Calculated properties

Formula; Symmetry; System; Theory; Remark; Workfunction [eV]
cubic MgPtCuIn (110) surface; #216; 9.0 Å film; LDA; doubtful; 4.10
orthorhombic Nb5Ru (110) surface; #65; -; r2SCAN; -; 4.09
WRu2; I41/amd; (001) surface, 11.7 Å film; r²SCAN+rVV10; -; 5.04
trigonal MgSi7C7 (11-20) surface; #156; -; r2SCAN; -; 5.04
cubic CaMgCu4 (100) surface; #216; -; r2SCAN; -; 3.67
rhombohedral Hf2PSe2; #166; atomically thin sheet, 2 layers; rVV10; doubtful; 5.22
hexagonal TaNb2B6 (10-13) surface; #191; -; r²SCAN+rVV10; -; 4.43
B2 OsAl (100) surface; -; terminated by Al over Os; r2SCAN; -; 3.05